formula	symmetry	system	functional	remark	result	experiment
cubic MoRu12	Im-3	-	DFT-r2SCAN	-	theoretical density 11.76 g cm⁻³; average nearest-neighbor distance ⟨d_NN⟩ 2.592 Å; lattice parameter along the a axis 7.177 Å; ⟨d⟩ from the Ru site to its 11 NNs 2.691 Å	-
YScHf	I4mm	-	DFT-PBEsol	-	theoretical density 6.960 g cm⁻³; average nearest-neighbor distance ⟨d_NN⟩ 3.148 Å; lattice parameter along the a axis 3.239 Å; unit cell dimension c 14.21 Å; ⟨d⟩ from the Hf site to its 12 NNs 3.213 Å	-
triclinic NiW2O7	P-1	-	r2SCAN+U+rVV10	-	theoretical density 7.96 g cm⁻³; formation energy ΔE_cp relative to the most competing phases 27 meV per atom	-
amorphous Hf79La21 oxide	-	-	r2SCAN+rVV10	a learned potential made the glass	mass per unit volume 8.70 g cm⁻³	-
majindeite (Mg2Mo3O8)	-	-	r2SCAN+U	-	theoretical density 5.41 g cm⁻³; formation energy ΔE_cp relative to the most competing phases 68 meV per atom	-
tetragonal La8Fe4Ti4P3N12S	P4mm	-	DFT-r2SCAN	-	theoretical density 6.10 g cm⁻³; cohesive energy of the solid 5.89 eV atom⁻¹; total density of states (TDOS) at E_F 0.106 per eV per atom	-
orthorhombic Mg17Cd5Be2Te23	Amm2	-	r2SCAN+rVV10	-	theoretical density 4.21 g cm⁻³; cohesive energy of the solid 3.01 eV atom⁻¹	-
tetragonal Co7Ir	I4/mmm	-	DFT-PBEsol	-	theoretical density 11.28 g cm⁻³; average nearest-neighbor distance ⟨d_NN⟩ 2.409 Å; lattice parameter along the a axis 4.071 Å; unit cell dimension c 10.74 Å; average distance from the Co site to its first coordination shell 2.547 Å	-
rhombohedral ScNbNi2Sn2	R3m	-	r2SCAN+rVV10	-	theoretical density 7.55 g cm⁻³; formation energy ΔE_cp relative to the most competing phases -105 meV per atom; cohesive energy of the solid 5.22 eV atom⁻¹	-
monoclinic Zr2CoNiGe2	P2_1/c	(2,2) superlattice	DFT-r2SCAN	-	theoretical density 7.984 g cm⁻³; average nearest-neighbor distance ⟨d_NN⟩ 2.510 Å; lattice parameter along the a axis 7.783 Å; b 7.267 Å; unit cell dimension c 6.551 Å; angle β between the conventional lattice vectors a and c 90.09 °	-
cubic IrSbTe	P2_13	-	DFT-r2SCAN	-	theoretical density 10.94 g cm⁻³; formation energy ΔE_cp relative to the most competing phases -89 meV per atom; cohesive energy of the solid 4.46 eV atom⁻¹	density 11.2 g/cm³ (pyrite type, 298 K, ordered, X-ray density)
rhombohedral K2PdBr6	R-3	-	rev-vdW-DF2	-	theoretical density 4.141 g cm⁻³; average nearest-neighbor distance ⟨d_NN⟩ 2.689 Å; lattice parameter along the a axis 7.286 Å; unit cell dimension c 17.38 Å; ⟨d⟩ from the K site to its 6 NNs 3.472 Å	-
a-Al0.66Ta0.14Si0.13Sc0.07O1.7	-	-	a learned potential	-	mass per unit volume 3.789 g cm⁻³; total atom concentration 79.922 atoms/nm³; cation coordination number (average) 4.639	-
BiNbO4	C2/c	-	DFT-r2SCAN	-	theoretical density 7.68 g cm⁻³; cohesive energy of the solid 5.61 eV atom⁻¹	BiNbO4 (phase not stated): density 7.297 g/cm³ (from XRD lattice parameters)
trigonal LiGaN	P-3m1	-	DFT-r2SCAN	-	theoretical density 4.73 g cm⁻³; formation energy ΔE_cp relative to the most competing phases 65 meV per atom; cohesive energy of the solid 3.62 eV atom⁻¹	-
monoclinic BaSrSn2Se3S	P2_1	-	DFT-r2SCAN	-	theoretical density 4.82 g cm⁻³; formation energy ΔE_cp relative to the most competing phases 48 meV per atom; cohesive energy of the solid 4.01 eV atom⁻¹	-
hexagonal GdZnTl	P6_3/mmc	-	DFT-r2SCAN	-	theoretical density 10.2 g cm⁻³	-
amorphous Ge25Si7Te68	-	-	a learned potential	-	mass per unit volume 5.078 g cm⁻³; total atom concentration 28.608 atoms/nm³; average coordination 2.715	-
In2HfO5	P-1	-	DFT-r2SCAN	-	theoretical density 8.07 g cm⁻³; formation energy ΔE_cp relative to the most competing phases 68 meV per atom; cohesive energy of the solid 5.69 eV atom⁻¹	-
triclinic K5Li3BaMgNi2As4S4	P-1	-	DFT-r2SCAN	-	theoretical density 3.17 g cm⁻³; formation energy ΔE_cp relative to the most competing phases 53 meV per atom; cohesive energy of the solid 3.35 eV atom⁻¹	-
Ti2O3	Immm	-	r2SCAN+U	-	theoretical density 4.23 g cm⁻³; formation energy ΔE_cp relative to the most competing phases -40 meV per atom	Ti2O3 (R-3c): density 4.486 g/cm³ (298 K)
amorphous Bi50Si50 oxide	-	-	r2SCAN+rVV10	a learned potential made the glass	density (d) 5.795 g cm⁻³; Young's modulus of elasticity 55.312 GPa; avg. CN of cations 4.574; bond length averaged over all bonds 1.994 Å; energy of formation from the elements -2.234 eV atom⁻¹	-
trigonal Al2SeO6	P-31m	-	DFT-r2SCAN	-	theoretical density 4.95 g cm⁻³; formation energy ΔE_cp relative to the most competing phases 228 meV per atom; cohesive energy of the solid 4.86 eV atom⁻¹	-
VO2(M)	-	-	DFT-r2SCAN	-	theoretical density 4.72 g cm⁻³; formation energy ΔE_cp relative to the most competing phases 14 meV per atom; cohesive energy of the solid 6.06 eV atom⁻¹	density 4.65 g/cm³ (monoclinic, X-ray density), cohesive energy 5.9241 eV per atom (monoclinic, 0 K)